DFT results

Co5NiSe8 in F-43m, on the lattice of Co5NiS8 by PBEsol+DMFT → long-time d-shell moment in the paramagnet (maximum over sites) 0.232 Bohr magnetons, largest instantaneous d-electron local moment 1.479 Bohr magnetons, m*/m<sub>band</sub> 1.275
orthorhombic Ca<sub>2</sub>Co<sub>2</sub>Ir<sub>3</sub>B<sub>4</sub> in Fmmm, 193Ir Mössbauer spectrum by DFT (r2SCAN) → ⟨δ⟩ relative to Ir metal 0.14 mm/s
cubic V<sub>6</sub>IrGe in Pm-3 by DFT (r2SCAN) → occupation n_3d per V atom 4.0, barycentre of the filled part of the V 3d band referenced to the Fermi energy -1.84 eV, occupation n_5d per Ir atom 7.8, barycentre of the filled part of the Ir 5d band referenced to the Fermi energy -4.06 eV, occupation n_4s per Ge atom 1.4, barycentre of the filled part of the Ge 4s band referenced to the Fermi energy -9.91 eV
trigonal BaMg<sub>2</sub>P<sub>2</sub> in P-3m1, magnesium vacancy by r²SCAN+rVV10 with HSE06 band edges → no. of unpaired electrons for defect charge -1 1, no. of unpaired electrons for defect charge -2 0.00
triclinic C<sub>14</sub>H<sub>17</sub>F<sub>2</sub>NO<sub>4</sub> in P-1 by r²SCAN+rVV10 → electron DOS mass m<sub>de</sub> 12 m_e, N<sub>c</sub> at 300 K 1.1e+21 cm^-3, ΔE to next CB 0.12 eV, hole eff. mass 44 m_e, valence band DOS mass 17 m_e, valence-band effective DOS at 300 K 1.8e+21 cm^-3
orthorhombic Rb<sub>2</sub>LiPuI<sub>5</sub> in Cmc2<sub>1</sub> by r²SCAN+U → opposite-spin valence band edge below the VBM 3.04 eV, opposite-spin CBM relative to the overall CBM 0.77 eV
triclinic C<sub>6</sub>H<sub>8</sub>F<sub>5</sub>NS in P-1 by r²SCAN+rVV10 shifted to the HSE06 gap → refractive index (589 nm, 36° from c) 1.49, refractive index (589 nm, 54° from c) 1.71, index of refraction at 38° to the a-axis for a wavelength of 589 nm 1.77
V5Fe6Zn in Immm by DFT (r2SCAN) → electric field gradient V<sub>zz</sub> at Zn 0.58 ×10²¹ V/m², asymmetry parameter η of the Zn EFG tensor 0.56, absolute value of the nuclear quadrupole coupling constant of zinc 1.71 MHz, highest zero-field quadrupole resonance frequency of the Zn nuclei 0.486 MHz
orthorhombic CsTiF<sub>3</sub> in Cmcm by DFT (r2SCAN) → mass per unit volume 4.27 g cm⁻³, E<sub>coh</sub> 4.70 eV per atom
rhombohedral WRu<sub>4</sub>Ga<sub>3</sub> in R-3m by DFT (r2SCAN) → unscreened free-carrier plasma energy ħω_p 3.48 eV, minimum unscreened plasma energy over polarizations 2.92 eV, lowest plasmon energy 22.02 eV, opaque-surface solar absorptance α<sub>sol</sub> 48 %, visible transmittance T<sub>vis</sub> at a film thickness of 10 nm 16 %, width of the hyperbolic frequency range 0.00 eV
cubic Ga<sub>4</sub>AsP<sub>3</sub> in P-43m, arsenic-on-gallium antisite, under the most favorable growth conditions for the defect by r²SCAN with HSE06 band edges → energy of formation for net charge +2 with the electron chemical potential at the VBM 0.34 eV, energy of formation for net charge +1 with the electron chemical potential at the VBM 0.92 eV, energy of formation for net charge 0 with the electron chemical potential at the VBM 1.92 eV, energy of formation for net charge -1 with the electron chemical potential at the VBM 3.83 eV, energy of formation for net charge -2 with the electron chemical potential at the VBM 5.80 eV
orthorhombic Ba<sub>2</sub>MoO<sub>5</sub> in Pna2<sub>1</sub> by DFT (r2SCAN) → single-crystal elastic constant C44 43.5 GPa, single-crystal elastic constant C55 31.5 GPa, single-crystal elastic constant C66 45.7 GPa
Na5P3O10 in C2/c by DFT (r2SCAN) → E<sub>form</sub> -2.4 eV per atom [experiment: formation enthalpy = -1054 kcal/mol (form II, 298 K)]
rocksalt MgO, substitutional fluorine impurity at the oxygen site next to a substitutional fluorine impurity at the oxygen site by PBE0 → E<sub>bind</sub> (positive = bound) for (F<sub>O</sub>-F<sub>O</sub>)<sup>2+</sup> formed from F<sub>O</sub><sup>+</sup> + F<sub>O</sub><sup>+</sup> -0.45 eV
CrB<sub>4</sub>(100) on a Nd<sub>2</sub>O<sub>2</sub>Se(01-11) substrate by r²SCAN+rVV10 → shortest interatomic distance across the interface 1.92 Å, interface dipole potential step ΔV 0.53 eV
La5GdN6 in P1 by DFT (r2SCAN) → saturation magnetization 0.37 T
rhombohedral RaSrTe<sub>2</sub> in R-3m by r²SCAN with spin–orbit coupling → r2SCAN band gap with spin-orbit coupling 1.84 eV
orthorhombic LaFeGe<sub>2</sub> in Cmmm by DFT (r2SCAN) → average volume per atom 20 Å³/atom
Tl2Ba2CuO6 in I4/mmm by r²SCAN+U → Cu–O nearest-neighbor distance 1.94 Å, Tl–O nearest-neighbor distance 1.98 Å, Ba–O nearest-neighbor distance 2.71 Å
orthorhombic Y<sub>5</sub>RuPt<sub>2</sub> in Pbam by DFT (r2SCAN) → E<sub>form</sub> -0.8 eV per atom
monoclinic TlSrF<sub>5</sub> in C2/c by DFT (r2SCAN) → effective mass of holes at an angle of 17° to [10−1] 2.8 m_e, effective mass of holes at an angle of 3° to [101] 20 m_e, hole effective mass along the b axis 30 m_e
orthorhombic Ca<sub>3</sub>PdAs<sub>2</sub> in Pnma by DFT (r2SCAN) → energy spacing of the two uppermost valence bands 0.00 eV
orthorhombic LaCoSi<sub>2</sub> in Cmcm by DFT (r2SCAN) (remark: without LO-TO splitting) → highest optical phonon frequency at Γ 386 cm^-1
monoclinic La<sub>8</sub>Ga<sub>2</sub>Sb in C2/m by DFT (r2SCAN) → ε<sub>2</sub>^inter(0.5 eV) 80, ε<sub>2</sub>^inter(0.75 eV) 59, ε<sub>2</sub>^inter(1 eV) 46, ε<sub>2</sub>^inter(1.25 eV) 39, ε<sub>2</sub>^inter(1.5 eV) 34, ε<sub>2</sub>^inter(2 eV) 23